Na<sub>2</sub>Rh<sub>2</sub>TiO<sub>6</sub> (C2/m, #12) was studied in HSE06, where its computed bandgap energy equals 3.17 eV.

Within HSE06, Ag<sub>2</sub>VO<sub>2</sub>(AsO<sub>4</sub>) (P-1, #2) is found to have a computed bandgap energy of 2.89 eV.